Gd2Pt8P [Amm2]; r²SCAN (remark: the magnetic order is undecided); net moment per formula unit: 14.12 μB
VTaSe<sub>8</sub> [P422]; RPBE (remark: another spin order may be lower); magnetic moment: 0.66 μB/formula unit
Sc2Ni4Ga3 [Cmce]; r²SCAN; net moment per formula unit: 0.00 μB
SnAl<sub>4</sub>Sb<sub>2</sub>Te [I-42m]; r2SCAN+rVV10; magnetic moment: 0.00 μB per formula unit
TbRh2Ge2 [#139]; r²SCAN (remark: 4f moments left out); total spin moment per formula unit: 0.00 μB
Ga2TeSe [P-3m1]; vdW-DF-cx; magnetic moment: 0.00 μB/formula unit
Co<sub>2</sub>Rh<sub>2</sub>Y<sub>4</sub>BC [I4/mmm]; HSE (remark: another spin order may be lower); net magnetic moment per formula unit: 2.58 μB
LaLi<sub>3</sub>O<sub>3</sub> [P6<sub>3</sub>/mmc]; HSE; magnetic moment: 0.00 μB/formula unit
W<sub>3</sub>La<sub>2</sub>O<sub>12</sub> [C2/c]; r2SCAN+U; total spin moment: 0.00 μB per formula unit
AuCuCs<sub>2</sub>H<sub>6</sub> [I4/mmm]; r²SCAN; magnetic moment: 0.00 μB per formula unit
V<sub>4</sub>CaSrO<sub>8</sub> [C2]; r2SCAN+U; total magnetic moment: 0.00 μB per formula unit
Fe5Sn3 [Cmmm]; r²SCAN (remark: another spin order may be lower); magnetic moment: 11.44 μB/formula unit